* Na4LaNp3Se8 (R-3m, No. 166): r2SCAN+rVV10 magnetic moment on the neptunium atom 3.73 μB
* TiNb2Pd (F-43m): DFT (r2SCAN) volume per atom 16.6 Å3/atom
* (11-1)-oriented Cs2NaMnF6 surface (C2/m, No. 12), Cs termination above F: r2SCAN+U calculated surface bandgap Eg 1.64 eV
* Y2Co5Sb2 (P4/mmm, No. 123): DFT (r2SCAN) (remark: doubtful) ΔHf -0.08 eV/atom
* Ag2PTeSe4 (P1, No. 1): r2SCAN+rVV10 ε2 at 0.5 eV excluding the intraband (Drude) term 0.54, ε2 at 0.75 eV excluding the intraband (Drude) term 3.2, ε2 at 1 eV excluding the intraband (Drude) term 8.7, ε2 at 1.25 eV excluding the intraband (Drude) term 8.2, ε2 at 1.5 eV excluding the intraband (Drude) term 9.1, ε2 at 2 eV excluding the intraband (Drude) term 9.4
* La2PtGe (P2_1/m, No. 11): DFT (r2SCAN) Bader volume averaged over La sites 23.3 Å^3, Bader volume averaged over Pt sites 30.5 Å^3, Bader volume averaged over Ge sites 29.8 Å^3
* (11-20)-oriented Ag2Cu5 surface (R-3m, No. 166), 4.0 Å thick: r2SCAN+D3(BJ)-ATM calculated band gap 0.00 eV
* V4ZnAlC2 (P-6m2, No. 187): DFT-PBEsol incompressibility 178 GPa
* LuNi5 (P6/mmm, No. 191), +1% uniaxial deformation along [0001]: hybrid DFT (HSE06) calculated band gap 0.00 eV
* pyrochlore Ca2Ru2O7: DFT (r2SCAN) incompressibility 168 GPa
* non-crystalline Te-Ge (10 at.% Ge, balance Te): r2SCAN+rVV10 (remark: a learned potential made the glass) cv (harmonic, 500 K) 0.203 J/g·K, cv (harmonic, 600 K) 0.203 J/g·K
* Na3GdI3Br3 (R3, No. 146): r2SCAN+rVV10 volume per atom 33.9 Å3/atom